Computed values

* Li2Y2Sn2Mo9O24 [R3m, No. 160]: r2SCAN+rVV10 unit cell volume (hexagonal axes) 1459 Å³, number of atoms in the cell 117
* Ca2Mg4PBi3 [Cm, No. 8]: PBE unit cell volume 566.3 Å³, number of atoms in the cell 20, volume per atom 28.31 Å³
* ScZr5Rh6 [Cmmm, No. 65]: r2SCAN unit cell volume 420.3 Å³, number of atoms in the cell 24
* Li [P6/mmm]: PBE unit cell volume (3 atoms) 60.81 Å³
* Ga5N2P2As [R3m, No. 160]: LDA unit cell volume (hexagonal axes) 497.6 Å³, number of formula units Z 3
* delafossite InCuO2 [R-3m]: LDA+U unit cell volume (hexagonal axes, 12 atoms) 159.4 Å³
* BaMg2Sb2 [I4/mmm, No. 139]: vdW-DF2 unit cell volume 332.2 Å³, number of formula units Z 2
* In3Ga3Sb2As3P [Cm]: HSE06 unit cell volume 649.0 Å³, number of formula units Z 2